Computed values

Crystal & Space group & Method & Remark & ΔH$_f$ [eV atom⁻¹] & expt. \\
\hline
CoCrIr$_2$ & Pmmn & GGA-PBEsol & - & -0.2 & - \\
CaO$_6$Sr$_2$W & Pmmn & r²SCAN & - & -3.0 & - \\
AsO$_5$Ta & P4/nmm & DFT-LDA & doubtful: it includes the strain energy of another functional's geometry & -2.3 & - \\
P$_2$PuRbS$_7$ & P2$_1$/c & r²SCAN & - & -1.0 & - \\
Na2LiAsBr6 & R3 & r2SCAN+rVV10 & - & -1.2 & - \\
O$_2$W & Pbcn & r²SCAN & - & -2.1 & O2W (P21/c): formation enthalpy = -570 kJ/mol (298 K) \\
As$_2$In$_5$N$_3$ & R-3m & HSE & - & 0.4 & - \\
Ba$_6$NiSr$_2$ & Fm-3m & r²SCAN & - & 0.0 & - \\